Simulation summary

Task: estimate the DFT (r2SCAN) result for Mg2Pt2Ga in C2/c.
Answer: colour CIELAB (L*) 79, colour CIELAB (a*) -2, colour CIELAB (b*) 7 and colour CIELAB (C*) 7

Q: What does DFT (r2SCAN) give for HfBe5 in P6/mmm?
A: The colour CIELAB (L*) is 76, the colour CIELAB (a*) is 1, the colour CIELAB (b*) is 4 and the colour CIELAB (C*) is 4.

Task: estimate the DFT (r2SCAN) result for Y2ThSi4 in Immm.
Answer: colour CIELAB (L*) 77, colour CIELAB (a*) -1, colour CIELAB (b*) 11 and colour CIELAB (C*) 11

Q: What does DFT (r2SCAN) give for Hf5RuZn4 in P4/mmm?
A: The colour CIELAB (L*) is 80, the colour CIELAB (a*) is 0.00, the colour CIELAB (b*) is 3 and the colour CIELAB (C*) is 3.

Q: What does DFT (r2SCAN) give for LaIr2Al9 in I4_1/amd?
A: The colour CIELAB (L*) is 80, the colour CIELAB (a*) is 1, the colour CIELAB (b*) is 1 and the colour CIELAB (C*) is 1.

Q: What does DFT (r2SCAN) give for D023-vanadium trialuminide?
A: The colour CIELAB (L*) is 78, the colour CIELAB (a*) is -1, the colour CIELAB (b*) is 1 and the colour CIELAB (C*) is 2.

Task: estimate the DFT (r2SCAN) result for Sr4ScTi3O12 in Im-3m.
Answer: colour CIELAB (L*) 44, colour CIELAB (a*) 0.00, colour CIELAB (b*) -6 and colour CIELAB (C*) 6

Task: estimate the DFT (r2SCAN) result for Sr2Ru2Ge2N in C2/m.
Answer: colour CIELAB (L*) 73, colour CIELAB (a*) 0.00, colour CIELAB (b*) 2 and colour CIELAB (C*) 2

Q: What does DFT (r2SCAN) give for La3Mg in C2/m?
A: The colour CIELAB (L*) is 88, the colour CIELAB (a*) is -2, the colour CIELAB (b*) is 2 and the colour CIELAB (C*) is 2.

Task: estimate the DFT (r2SCAN) result for Rb4NaMg3F12 in Im-3m.
Answer: colour CIELAB (L*) 17, colour CIELAB (a*) -1, colour CIELAB (b*) -3 and colour CIELAB (C*) 4

Q: What does DFT (r2SCAN) give for Ta4Mn3Co in Pmmm?
A: The colour CIELAB (L*) is 80, the colour CIELAB (a*) is 0.00, the colour CIELAB (b*) is 0.00 and the colour CIELAB (C*) is 0.00.

Task: estimate the DFT (r2SCAN) result for ScMn3Ge2 in P6_3/mmc.
Answer: colour CIELAB (L*) 74, colour CIELAB (a*) -1, colour CIELAB (b*) 5 and colour CIELAB (C*) 5

Task: estimate the DFT (r2SCAN) result for Ag2Nb3TeS6 in Amm2.
Answer: colour CIELAB (L*) 68, colour CIELAB (a*) 2, colour CIELAB (b*) -5 and colour CIELAB (C*) 5

Task: estimate the r²SCAN+U result for MnIrO4 in Cmmm.
Answer: colour CIELAB (L*) 67, colour CIELAB (a*) -2, colour CIELAB (b*) -2 and colour CIELAB (C*) 3

Q: What does DFT (r2SCAN) give for Ag5PSe6 in C2/m?
A: The colour CIELAB (L*) is 62, the colour CIELAB (a*) is 2, the colour CIELAB (b*) is -4 and the colour CIELAB (C*) is 5.

Task: estimate the DFT (r2SCAN) result for Mg3Pd2Ga3 in Cmcm.
Answer: colour CIELAB (L*) 87, colour CIELAB (a*) -1, colour CIELAB (b*) 10 and colour CIELAB (C*) 10

Q: What does r²SCAN+rVV10 give for Sn3SbTe4 in I4/mmm?
A: The colour CIELAB (L*) is 89, the colour CIELAB (a*) is 3, the colour CIELAB (b*) is 0.00 and the colour CIELAB (C*) is 3.

Task: estimate the DFT (r2SCAN) result for Pd2MnAl in P4/mmm.
Answer: colour CIELAB (L*) 75, colour CIELAB (a*) 1, colour CIELAB (b*) -3 and colour CIELAB (C*) 3

Task: estimate the DFT (r2SCAN) result for Sc4AuSbO in Cmcm.
Answer: colour CIELAB (L*) 71, colour CIELAB (a*) 5, colour CIELAB (b*) 10 and colour CIELAB (C*) 11

Q: What does DFT (r2SCAN) give for Ca2Y3Pt2 in C2/m?
A: The colour CIELAB (L*) is 80, the colour CIELAB (a*) is -1, the colour CIELAB (b*) is 9 and the colour CIELAB (C*) is 9.

Task: estimate the DFT (r2SCAN) result for Y3Cu3Ga8 in Immm.
Answer: colour CIELAB (L*) 81, colour CIELAB (a*) 1, colour CIELAB (b*) 0.00 and colour CIELAB (C*) 1

Task: estimate the r²SCAN+rVV10 result for rhombohedral antimony.
Answer: colour CIELAB (L*) 89, colour CIELAB (a*) -2, colour CIELAB (b*) -3 and colour CIELAB (C*) 4

Q: What does DFT (r2SCAN) give for YAg in Pm-3m?
A: The colour CIELAB (L*) is 70, the colour CIELAB (a*) is 8, the colour CIELAB (b*) is 7 and the colour CIELAB (C*) is 11.

Q: What does DFT (r2SCAN) give for La2PtAu3Ge4 in P-4m2?
A: The colour CIELAB (L*) is 78, the colour CIELAB (a*) is 1, the colour CIELAB (b*) is 3 and the colour CIELAB (C*) is 3.

Task: estimate the DFT (r2SCAN) result for Ce2Mo2C3 in C2/m.
Answer: colour CIELAB (L*) 74, colour CIELAB (a*) -1, colour CIELAB (b*) 1 and colour CIELAB (C*) 2

Task: estimate the DFT (r2SCAN) result for Ti5RhPt2 in P-4m2.
Answer: colour CIELAB (L*) 79, colour CIELAB (a*) 2, colour CIELAB (b*) 3 and colour CIELAB (C*) 3

Q: What does DFT (r2SCAN) give for SrPd4SbAs2 in P4/mmm?
A: The colour CIELAB (L*) is 73, the colour CIELAB (a*) is -4, the colour CIELAB (b*) is 9 and the colour CIELAB (C*) is 10.

Task: estimate the DFT (r2SCAN) result for NiPd2Pt2 in I4/mmm.
Answer: colour CIELAB (L*) 87, colour CIELAB (a*) 1, colour CIELAB (b*) 4 and colour CIELAB (C*) 4

Task: estimate the DFT (r2SCAN) result for ScMn2Ni9 in P4/mmm.
Answer: colour CIELAB (L*) 82, colour CIELAB (a*) -3, colour CIELAB (b*) 3 and colour CIELAB (C*) 4

Task: estimate the DFT (r2SCAN) result for FePd4Ag in Pmmm.
Answer: colour CIELAB (L*) 85, colour CIELAB (a*) 1, colour CIELAB (b*) 4 and colour CIELAB (C*) 4

Q: What does DFT (r2SCAN) give for Y3Cu4P4O2 in I4/mmm?
A: The colour CIELAB (L*) is 69, the colour CIELAB (a*) is -2, the colour CIELAB (b*) is -8 and the colour CIELAB (C*) is 8.

Q: What does DFT (r2SCAN) give for La2Pd5Ga5 in Pmmm?
A: The colour CIELAB (L*) is 77, the colour CIELAB (a*) is -2, the colour CIELAB (b*) is 7 and the colour CIELAB (C*) is 7.